[LDA] lanthanum yttrium oxide (LaYO3) (space group P3m1): conventional cell volume (5 atoms) = 71.76 Å³
[MACE-MPA-0+D3(BJ) (machine-learned potential)] MgZn5O6 (space group P3m1): conventional cell volume (12 atoms) = 145.3 Å³, volume per atom = 12.11 Å³